With r2SCAN+rVV10, we obtain for AgCuS (space group Cmcm) a total spin moment of 0.00 μB/formula unit.
Calculations on tetragonal F<sub>4</sub>Zr with DFT-r2SCAN yield a total magnetic moment of 0.00 μB per formula unit.
With DFT-r2SCAN, we obtain for Zr2Co3Sn2 (space group R3m) a net moment per formula unit of 0.00 μB.
Calculations on orthorhombic HfK<sub>2</sub>O<sub>3</sub> (space group Pnma, no. 62) with DFT-r2SCAN yield a net magnetic moment of 0.00 μB per formula unit.
Calculations on BaPbCu2F8 (space group I422) with DFT-r2SCAN yield a magnetic moment per formula unit of 0.00 μB.
Calculations on orthorhombic Cr<sub>2</sub>NbO<sub>8</sub>Ta (space group C222, no. 21) with DFT-r2SCAN (remark: another spin order may be lower) yield a total magnetic moment of 6.0 μB per formula unit.
Calculations on TiAuAl2 (space group P4/mmm) with DFT-r2SCAN yield a magnetic moment of 0.00 μB per formula unit.
With r2SCAN+U+rVV10, we obtain for HfVBr6 (space group P-31m) a net magnetisation per formula unit of 0.00 μ_B.
Calculations on monoclinic Ho<sub>2</sub>O<sub>6</sub>S (space group C2/c, no. 15) with DFT-r2SCAN (remark: 4f moments left out) yield a net moment per formula unit of 0.00 μB.
With r2SCAN+rVV10, we obtain for tetragonal PuSbSn<sub>2</sub> (space group P4/mmm, no. 123) a total magnetic moment per formula unit of 0.00 μB.
With DFT-r2SCAN, we obtain for CsCl-type CoSi (space group Pm-3m, no. 221) a total magnetic moment of 0.9 μB per formula unit.
Calculations on Li4Sr3CaGa3AlN8 (space group Pm) with DFT-r2SCAN yield a total spin moment of 0.00 μB/formula unit.
With r2SCAN+rVV10, we obtain for rhombohedral FGeSSr (space group R-3m, no. 166) a net magnetisation per formula unit of 0.00 μ_B.
Calculations on orthorhombic MgOZr<sub>3</sub> (space group Cmcm, no. 63) with DFT-r2SCAN yield a total spin moment per formula unit of 0.00 μB.
With DFT (LDA), we obtain for Na3CrH6 (space group R-3) a total spin moment per formula unit of 3.0 μB.
Calculations on rhombohedral AlO<sub>3</sub>Rh (space group R3m, no. 160) with DFT-HSE06 yield a magnetic moment per formula unit of 0.00 μB.